First-principles data

Q: What does r2SCAN+rVV10 give for Im-3m Ta(110) on Pm-3n V3Sb(110), fit 2?
A: The work of separation is 4.89 J m⁻², the shortest interatomic distance across the interface is 2.33 Å and the contact potential across the interface is 1.20 eV.

Task: estimate the r2SCAN+rVV10 result for CuAu(101) on TiSi(210) (FeB structure).
Answer: work of separation 2.59 J m⁻², effective work of adhesion min(W$_{sep}$, 2γ_metal) 2.59 J m⁻², Young contact angle θ$_Y$ 33 degrees and separation between the metal and substrate slabs 1.80 Å

Task: estimate the r2SCAN+rVV10 result for monoclinic zirconium triselenide (001)/bixbyite gadolinium oxide (110).
Answer: work of separation 0.474 J m⁻², shortest interatomic distance across the interface 3.06 Å and dipole potential step across the interface 0.364 eV

Q: What does r2SCAN+rVV10 give for rhombohedral cadmium cyanamide (01-12)/PbFCl-type lanthanum fluorosulfide (001)?
A: The work of separation is 0.60 J m⁻², the shortest interatomic distance across the interface is 2.52 Å and the dipole potential step across the interface is -0.70 eV.

Q: What does r2SCAN+rVV10 give for P63/mmc AuSn(10-11) on I4/mmm Sr4P2O(001) (remark: this method failed a lab check: work of separation)?
A: The work of separation is 1.35 J m⁻².

Q: What does r2SCAN+rVV10 give for hexagonal titanium (10-11)/tetragonal zinc silicon arsenide (100) (remark: this method failed a lab check: work of separation)?
A: The work of separation is 2.82 J m⁻².

Task: estimate the r2SCAN+rVV10 result for tetragonal NaMgAs (101)/tetragonal Sm$_2$O$_2$Te (101).
Answer: work of separation 1.00 J m⁻², shortest interatomic distance across the interface 1.91 Å and dipole potential step across the interface 0.510 eV

Q: What does r2SCAN+rVV10 give for orthorhombic TiP$_2$S$_6$ (110)/cubic silver oxide (100)?
A: The work of separation is 0.795 J m⁻², the shortest interatomic distance across the interface is 1.52 Å and the dipole potential step across the interface is -0.00294 eV.

Q: What does r2SCAN+rVV10 give for cubic hafnium carbide (100)/tetragonal zirconium silicon sulfide (001), coincidence cell 2?
A: The work of separation is 0.584 J m⁻², the shortest interatomic distance across the interface is 2.85 Å and the contact potential across the interface is -0.575 eV.

Q: What does r2SCAN+rVV10 give for cubic ZrRu (111)/orthorhombic InSbS$_3$ (001) (remark: this method failed a lab check: work of separation)?
A: The work of separation is 2.92 J m⁻².

Task: estimate the r2SCAN+rVV10 result for tetragonal dicobalt boride (110)/hexagonal cadmium selenide (10-10) (remark: this method failed a lab check: work of separation).
Answer: work of separation 1.99 J m⁻²

Q: What does r2SCAN+rVV10 give for orthorhombic ScAlN$_2$ (110) [wurtzite (10-10)]/tetragonal AgYTe$_2$ (100), coincidence cell 2?
A: The work of separation is 0.953 J m⁻², the shortest interatomic distance across the interface is 2.09 Å and the dipole potential step across the interface is -2.30 eV.